compound & symmetry & functional & result \\
\hline
Ag₂CoBr₄ & I4̄2m, #121 & BEEF-vdW & cell volume V (Z = 2) 464.1 Å³ \\
Ba₂PbZrO₆ & P4/mmm, #123 & MACE-MPA-0 (machine-learned potential) & cell volume V (Z = 1) 159.1 Å³; volume per atom 15.91 Å³ \\
GaAlSb2 & P-4m2 & SevenNet-l3i5 (machine-learned potential) & cell volume V 119.7 Å³; number of formula units Z 1 \\
Pb₂CoZnO₄ & P4/mmm, #123 & MACE-MPA-0 (machine-learned potential) & cell volume V 130.3 Å³; number of atoms in the cell 8 \\
BaS & P6₃/mmc, #194 & MACE-MPA-0 (machine-learned potential) & cell volume V (4 atoms) 137.0 Å³ \\
CoNiAs & F4̄3m, #216 & PET-OMat-S (machine-learned potential) & cell volume V 158.9 Å³; number of formula units Z 4 \\
BaSc₂Zr₂C₃ & P2₁/m, #11 & DFT-r2SCAN & cell volume V (Z = 4) 720.6 Å³ \\
BaCaPb & P4/nmm, #129 & DFT-PBEsol & cell volume V 229.5 Å³; number of atoms in the cell 6 \\
In₂Ga₃P₃O₃ & Pmm2, #25 & DFT-PBEsol & cell volume V 224.7 Å³; number of atoms in the cell 11 \\
Ag2Al & Pnma & DFT-r2SCAN & cell volume V (Z = 4) 198.1 Å³; volume per atom 16.51 Å³ \\
beta-ZrNiH & Cmcm, #63 & DFT-r2SCAN & cell volume V (Z = 4) 137.4 Å³ \\
Ca2SnGeS4 & P31 & DFT-r2SCAN & cell volume V 568.6 Å³; number of formula units Z 3 \\
Li₂MgPb & P6₃/mmc, #194 & WC & cell volume V (8 atoms) 182.9 Å³ \\
Y₅PdTe₄ & I4/m, #87 & DFT-r2SCAN & cell volume V (Z = 2) 574.5 Å³ \\
Ga5P2As3 & Imm2 & DFT-PBEsol & cell volume V 431.7 Å³; number of atoms in the cell 20 \\
Mg2ZnO3 & Immm & DFT-r2SCAN & cell volume V 112.9 Å³; number of formula units Z 2 \\
Al & - & MEAM (force field) & cell volume V (4 atoms) 66.17 Å³ \\
Pb₂HfZr₅O₁₄ & Pm, #6 & SevenNet-l3i5+D3(BJ) (machine-learned potential) & cell volume V (22 atoms) 330.4 Å³ \\
Cs2BiReO6 & C2/c & DFT-r2SCAN & cell volume V 1003 Å³; number of formula units Z 4; volume per atom 25.07 Å³ \\
Bi₄GeS₇ & P3̄m1, #164 & r²SCAN+rVV10 & cell volume V (Z = 1) 300.7 Å³ \\
SrZn5 & P6/mmm & AM05 & cell volume V 107.1 Å³; number of formula units Z 1; volume per atom 17.85 Å³ \\
Hf₂TiNi₄Sb₄ & I4̄2m, #121 & DFT-r2SCAN & cell volume V 424.6 Å³; number of atoms in the cell 22; volume per atom 19.30 Å³ \\
Pb₂ZrNbO₆ & P4mm, #99 & vdW-DF-C09 & cell volume V (Z = 1) 138.3 Å³ \\
WMoTeS₃ & P3m1, #156 & r²SCAN+rVV10 & cell volume V (12 atoms) 237.0 Å³ \\